DFT results

[r2SCAN+rVV10 with HSE06 band edges] ottemannite Sn2S3 (space group Pnma), S vacancy, site 4c at 0.28 0.25 0.71, in the growth that favours it most (remark: further charges may be stable): E_form (E_F at midgap) = 1.22 eV
[DFT-r2SCAN] NaCaSiO3(OH) (space group P21): static ε_r = 8.7
[r2SCAN+rVV10] Ba3La3MgTe8 (space group R-3m): ω_p = 1.94 eV, rms band velocity at the Fermi level = 4.47 ×10⁵ m/s, product of resistivity and mean free path = 58.7 ×10⁻¹⁶ Ω m², minimum unscreened plasma frequency = 1.93 eV, max. plasma freq. = 1.94 eV, ρ × λ (best axis) = 57.7 ×10⁻¹⁶ Ω m²
[r2SCAN+rVV10] non-crystalline Se73Si16Te11 (remark: a learned potential made the glass): mass density (ρ) = 4.076 g/cc, modulus of elasticity in tension = 14.047 GPa, mean coordination number (MCN) = 2.337, average bond length = 2.367 Å, formation energy E_f = -0.143 eV per atom
[DFT-r2SCAN] YPu5P6 (space group C2/m): magnetization = 1.03 T, spin polarization at the Fermi level = 90 %
[DFT-r2SCAN] TiNi4P2 (space group P42/mnm): atomic volume = 11.5 Å^3/atom
[DFT-r2SCAN] Ni6CuZn3 (space group P2_1/m): atomic volume = 11.2 Å^3/atom
[r2SCAN+rVV10 with HSE06 band edges] monolayer arsenene on Pb(111) (remark: this method failed a lab check: a barrier's change between two contacts, against spectra): n-type Schottky barrier height = 0.627 eV, p-type Schottky barrier height = 1.48 eV